{"formula": "orthorhombic Sr(OH)2 (strontium hydroxide)", "sg": "Pnma, no. 62", "case": "(100) slab", "xc": "r2SCAN+rVV10", "surface energy γ [J m⁻²]": 0.44}
{"formula": "tetragonal MgLiFrSe2", "sg": "I-4m2, no. 119", "xc": "r2SCAN+rVV10", "volume [Å³ per atom]": 28.0}
{"formula": "tetragonal Y2Ba3F12", "sg": "P4/mbm, no. 127", "xc": "hybrid DFT (HSE06)", "theoretical lowest direct bandgap [eV]": 9.40, "theoretical band gap including spin-orbit coupling [eV]": 9.39}
{"formula": "crystalline MoVN2 on top of amorphous ZrO2", "xc": "DFT (r2SCAN)", "remark": "a learned potential made the glass; this method failed its lab check", "effective workfunction Φ_eff [eV]": 3.693}
{"formula": "monoclinic CaSb2F12", "sg": "C2, no. 5", "xc": "r2SCAN+rVV10", "minimum Sb–F interatomic distance [Å]": 1.85, "minimum Ca–F interatomic distance [Å]": 2.26}
{"formula": "HfFe2Pd9", "sg": "P4/mmm", "xc": "r2SCAN + SOC", "orbital moment μL of Fe for spins parallel to the c axis [μ_B]": 0.060}
{"formula": "orthorhombic Y3La2Se4", "sg": "Immm, no. 71", "xc": "hybrid DFT (HSE06)", "theoretical band-gap energy [eV]": 0.00}
{"formula": "tetragonal Nb2MgCu4Te8", "sg": "I-42m, no. 121", "xc": "DFT (r2SCAN)", "ρ_calc [g/cc]": 5.49, "energy above the convex hull of competing phases [meV/atom]": 62, "E_coh per atom [eV atom⁻¹]": 3.63}
{"formula": "rhombohedral CeNaTe2", "sg": "R-3m, no. 166", "xc": "r2SCAN+rVV10 shifted to the HSE06 gap", "theoretical absorption onset relative to the band gap [eV]": 0.27, "photon energy hν at the 10 per micron onset of direct absorption [eV]": 3.53, "α_dir(589 nm) [per μm]": 0.00, "maximum theoretical PV efficiency for a 0.5-micrometer-thick absorber (direct absorption only) [%]": 8.3}
{"formula": "orthorhombic InS (indium monosulfide)", "sg": "Pnnm, no. 58", "case": "In 3d5/2 XPS peak", "xc": "hybrid DFT (HSE06)", "binding energy relative to the valence band maximum [eV]": 441.03}
{"formula": "rhombohedral NbCdO3", "sg": "R-3, no. 148", "xc": "MACE-MPA-0 (machine-learned potential)", "volume [Å³ per atom]": 15.8}
{"formula": "monoclinic Ga2Ag2Se3S", "sg": "C2, no. 5", "xc": "hybrid DFT (HSE06)", "theoretical lowest direct bandgap [eV]": 1.65, "theoretical band gap including spin-orbit coupling [eV]": 1.61}